Simulation summary

Q: What does r²SCAN+rVV10 give for Li2AgBr2Cl [Cmc21]?
A: The mean net atomic charge of Li from Bader analysis is 0.90 e, the mean net atomic charge of Ag from Bader analysis is 0.53 e, the mean net atomic charge of Br from Bader analysis is -0.78 e and the mean net atomic charge of Cl from Bader analysis is -0.76 e.

Task: estimate the r2SCAN result for Au4BaSr8 [C2/m, No. 12].
Answer: mean net atomic charge of Ba from Bader analysis 0.26 e, mean net atomic charge of Sr from Bader analysis 1.04 e and mean net atomic charge of Au from Bader analysis -2.15 e

Task: estimate the r2SCAN result for GaLi2Mo4O16Rb3 [I-42d, No. 122].
Answer: mean net atomic charge of Rb from Bader analysis 0.90 e, mean net atomic charge of Li from Bader analysis 0.90 e, mean net atomic charge of Ga from Bader analysis 1.99 e, mean net atomic charge of Mo from Bader analysis 2.70 e and mean net atomic charge of O from Bader analysis -1.08 e

Task: estimate the r2SCAN result for Sr3Ru2Ge7 [Cmmm].
Answer: mean net atomic charge of Sr from Bader analysis 1.35 e, mean net atomic charge of Ru from Bader analysis -0.75 e and mean net atomic charge of Ge from Bader analysis -0.36 e